Calculated properties

GaNi₂Sc (#63) / DFT-PBEsol / density 6.906 g/cm3 / average nearest-neighbor distance 2.480 angstrom / lattice parameter along the a axis 3.477 angstrom / cell length b 9.722 angstrom / cell length c 6.603 angstrom / ⟨d⟩ from the Ni site to its 9 NNs 2.606 angstrom
InPt₂Ti (#123) / DFT-PBEsol / density 13.95 g/cm3 / average nearest-neighbor distance 2.736 angstrom / lattice parameter along the a axis 3.364 angstrom / cell length c 5.819 angstrom / ⟨d⟩ from the Ti site to its 10 NNs 2.766 angstrom
Sb₈S₃ (#166) / r2SCAN+rVV10 / density 5.80 g/cm3 / E_compound − E_competing phases 59 meV atom⁻¹ / cohesive energy 2.96 eV/atom / DOS at the Fermi level 0.05 per eV per atom
amorphous MnBP (atomic ratio Mn:B:P = 60:31:9) / DFT-r2SCAN (remark: a learned potential made the glass) / density 5.849 g/cm3 / mean coordination number (MCN) 11.07 / mean bond distance 2.438 angstrom / formation energy per atom (E_form) -0.127 eV/atom
VSe3 (P21/m) / r2SCAN+rVV10 / density 5.48 g/cm3
Mg4PdPt (I422) / DFT-r2SCAN / density 5.89 g/cm3 / E_compound − E_competing phases 16 meV atom⁻¹ / cohesive energy 3.41 eV/atom / DOS at the Fermi level 0.22 per eV per atom
HfAu3 (I4/mmm) / DFT-r2SCAN / density 17.71 g/cm3 / E_compound − E_competing phases 57 meV atom⁻¹ / cohesive energy 4.61 eV/atom / DOS at the Fermi level 0.43 per eV per atom
BaSe3 (P-421m) / r2SCAN+rVV10 / density 5.49 g/cm3 / E_compound − E_competing phases -41 meV atom⁻¹ / cohesive energy 3.84 eV/atom; vs experiment: density = 5.52 g/cm³ (BaS3 type, X-ray powder diffraction)
GaTm₂SiSe₄ (#164) / DFT-r2SCAN / density 5.85 g/cm3 / E_compound − E_competing phases 77 meV atom⁻¹
Pd₅Li₂P₃ (#36) / DFT-r2SCAN / density 7.16 g/cm3 / cohesive energy 3.91 eV/atom / DOS at the Fermi level 0.305 per eV per atom
PdMg₂ (#225) / DFT-r2SCAN / density 4.193 g/cm3 / average nearest-neighbor distance 2.712 angstrom / lattice parameter along the a axis 6.262 angstrom / ⟨d⟩ from the Pd site to its 8 NNs 2.712 angstrom
Mg₃CaBa₄ (#47) / DFT-r2SCAN / density 3.08 g/cm3 / cohesive energy 1.93 eV/atom
GaFe₃Mn (#11) / DFT-r2SCAN / density 7.69 g/cm3 / E_compound − E_competing phases 82 meV atom⁻¹ / cohesive energy 4.05 eV/atom / DOS at the Fermi level 0.53 per eV per atom
VMg₅O₆ (#12) / r2SCAN+U / density 3.93 g/cm3 / E_compound − E_competing phases 10 meV atom⁻¹
Ga₃PdU₂ (#194) / DFT-r2SCAN / density 11.76 g/cm3 / E_compound − E_competing phases 24 meV atom⁻¹ / cohesive energy 4.38 eV/atom / DOS at the Fermi level 0.66 per eV per atom
RhCu₂SrN₃ (#6) / DFT-r2SCAN / density 5.08 g/cm3 / E_compound − E_competing phases 141 meV atom⁻¹ / cohesive energy 4.34 eV/atom / DOS at the Fermi level 0.27 per eV per atom
Bi₅MoNa₅Rb₁₂Cl (#38) / r2SCAN+rVV10 / density 3.69 g/cm3 / E_compound − E_competing phases 232 meV atom⁻¹ / cohesive energy 1.86 eV/atom
PoSbBr (#156) / r2SCAN+D3(BJ) / density 6.733 g/cm3 / average nearest-neighbor distance 3.053 angstrom / lattice parameter along the a axis 4.251 angstrom / cell length c 6.472 angstrom / ⟨d⟩ from the Sb site to its 6 NNs 3.066 angstrom
ordered Mg₀.₅Zn₀.₅S (#160), no spin / DFT-r2SCAN / density 3.03 g/cm3 / cohesive energy 3.56 eV/atom
Zr₄ScN₅ (#87) / DFT-r2SCAN / density 6.69 g/cm3 / E_compound − E_competing phases 5 meV atom⁻¹ / cohesive energy 7.08 eV/atom / DOS at the Fermi level 0.29 per eV per atom
La5S7 (C2/m) / DFT-r2SCAN / density 4.69 g/cm3 / E_compound − E_competing phases 25 meV atom⁻¹ / cohesive energy 5.84 eV/atom / DOS at the Fermi level 0.15 per eV per atom; vs experiment: La5S7 (phase not stated): density = 4.87 g/cm³ (x-ray)
Ga2AlAs2P (P3m1) / DFT-r2SCAN / density 4.378 g/cm3 / average nearest-neighbor distance 2.412 angstrom / lattice parameter along the a axis 3.947 angstrom / cell length c 19.52 angstrom / ⟨d⟩ from the P site to its 4 NNs 2.395 angstrom
cobalt-zirconium-iron-boron glass (82 at.% Co, 7 at.% Zr, 5 at.% Fe and 6 at.% B) / DFT-r2SCAN (remark: a learned potential made the glass; some cells are partly ordered) / density 8.44 g/cm3
amorphous Zr–Hf–Ta–O (13.7 at.% Zr, 9.2 at.% Hf, 8.9 at.% Ta and 68.2 at.% O) / r2SCAN+rVV10 (remark: a learned potential made the glass) / density 7.366 g/cm3 / Young's modulus E 129.522 GPa / mean coordination of the cations 6.346 / mean bond distance 2.090 angstrom / formation energy per atom (E_form) -3.476 eV/atom